triclinic C8H20AlN3 in No. 2 by r2SCAN+rVV10 → mean Bader charge on nitrogen atoms -1.14 e, mean Bader charge on hydrogen atoms 0.01 e, mean Bader charge on aluminum atoms 2.38 e, mean Bader charge on carbon atoms 0.11 e
hexagonal In2RuSc6 in No. 189 by DFT (r2SCAN) → reflectance dip wavelength 520 nm, reflectance at the local minimum of the reflection spectrum 40 %
rhombohedral DyKS2 in No. 166 by r2SCAN+rVV10 (remark: 4f levels left out) → energy above the convex hull 0.0 meV per atom, density 4.35 g/cm3
monoclinic BiY3O3 in No. 12, vacant oxygen site (Va_O), Wyckoff position 4i (0.34, 0, 0.99), at the chemical potential limit that most favours the defect by r2SCAN with HSE06 band edges (remark: further charges may be stable) → ΔEf(q = 0) with the Fermi energy at the VBM 0.27 eV, ΔEf(q = -1) with the Fermi energy at the VBM 0.56 eV, ΔEf(q = -2) with the Fermi energy at the VBM 1.00 eV
Ba2CoNbO6 in I4/mmm, at 300 K by r2SCAN+U → median heat-carrier MFP 7.7 nm, median velocity of the phonons responsible for heat conduction 3.2 km/s, median phonon lifetime (heat-carrying modes) 4.2 ps
η-carbide-type Ni2Ti4O by RPBE → μ_spin(Ti) 0.18 μ_B, μ_spin(Ni) 0.09 μ_B
monoclinic Zn5Au5Ag2 in No. 12 by DFT (r2SCAN) → Ag 4d orbital occupancy per atom 9.9, band center ε_4d − EF of occupied Ag states -5.12 eV, Au 5d orbital occupancy per atom 9.8, band center ε_5d − EF of occupied Au states -4.95 eV, Zn 3d orbital occupancy per atom 10, band center ε_3d − EF of occupied Zn states -7.80 eV
Ca2SnSiTe6 in C2/m by DFT (r2SCAN) → average volume per atom 34.0 Å³/atom
Zn5Al in P4/mmm by DFT (r2SCAN) → principal EFG component Vzz at the Al site 0.90 ×10²¹ V/m², asymmetry parameter of the electric field gradient at Al 0.00, Al quadrupolar coupling magnitude 3.21 MHz, highest pure quadrupole resonance frequency of aluminum 0.962 MHz
monoclinic RhCoAs2 in No. 11 by PET-OMat-S (machine-learned potential) → minimum optical phonon frequency ω_min at the Γ point (imaginary modes negative) 99.52 cm-1
monoclinic TaBa2N3 in No. 15 by hybrid DFT (HSE06) → theoretical Eg^dir 3.01 eV, theoretical E_gap with SO coupling 2.99 eV, theoretical spin-orbit-corrected direct band-gap energy 3.00 eV
tetragonal K2Cs2OCl2 in No. 139 by r2SCAN+rVV10 → mean Bader charge on cesium atoms 0.80 e, mean Bader charge on potassium atoms 0.80 e, mean Bader charge on oxygen atoms -1.48 e, mean Bader charge on chlorine atoms -0.86 e